| Compound | Space group | Method | Remark | Magnetic moment [μB per formula unit] |
|---|---|---|---|---|
| Mn4CuC2As | P-6m2 | BEEF-vdW | another spin order may be lower | 8.42 |
| Al3 Er1 Ge3 | #148 | r²SCAN | 4f moments left out | 0.00 |
| B10 Pt1 Sr2 | #55 | r²SCAN | - | 0.00 |
| Hf1 Si4 Ti1 | #38 | r²SCAN | - | 0.00 |
| FePt2 | C2/m | BEEF-vdW | - | 3.69 |
| AuMnS2 | C2/c | PBEsol | another spin order may be lower | 2.13 |
| Al1 Ga1 Ge1 La1 Mn2 | #99 | PBEsol+SOC | another spin order may be lower | 1.47 |
| AgC₆O₂N₂H₅S | #14 | r2SCAN+D4 | - | 0.00 |
| Cr1 Mg3 O5 | #129 | PBE+U | another spin order may be lower | 2.00 |
| Ca2MnO3 | Immm | PBEsol+U | other calculations of this phase find no net moment | 3.62 |
| H1 Li1 O4 V2 | #11 | r2SCAN+U+rVV10 | - | 0.00 |
| Cr1 Mn1 Si2 | #4 | LDA | - | 2.14 |
| Mg1 S1 Se1 Zn1 | #156 | r2SCAN+rVV10 | - | 0.00 |
| Mn1 O4 Sr2 | #139 | HSE06 | - | 0.00 |
| Fe2 Ga1 Si1 | #123 | WC | - | 0.02 |
| Y3AlO6 | Cmc21 | PBE | - | 0.00 |
| Ge1 Pt1 Zn1 | #131 | r²SCAN | - | 0.00 |
| Ca2AgWO6 | P1 | r²SCAN | - | 0.00 |
| N3 Ta1 Ti1 | #73 | r²SCAN | - | 0.00 |
| As2 O6 Pb1 | #162 | r²SCAN | - | 0.00 |
| Al2 Co1 Cu1 | #123 | PW91 | - | 0.45 |
| Cr1 In1 O3 | #33 | PW91 | another spin order may be lower | 3.0 |
| Al8 V1 | #139 | r²SCAN | - | 0.00 |
| Ba2GaTaO6 | Fm-3m | HSE06 | - | 0.00 |
| Ac2 Bi1 Sb1 | #166 | r2SCAN+rVV10 | - | 0.00 |
| Ba3 F12 Sc2 | #127 | r²SCAN | - | 0.00 |
| Cd1 Mn2 O6 Zr1 | #146 | r²SCAN | another spin order may be lower | 8.0 |
| Be22 Hf6 Ru1 | #225 | r²SCAN | - | 0.00 |
| Cu2 O5 Y2 | #59 | r2SCAN+U | - | 0.00 |
| dicalcium diarsenate (Ca₂As₂O₇) | #5 | r²SCAN | - | 0.00 |
| Ni1 O5 V2 | #2 | r2SCAN+U | - | 0.00 |
| Ca5Al2 | P21/m | r²SCAN | - | 0.00 |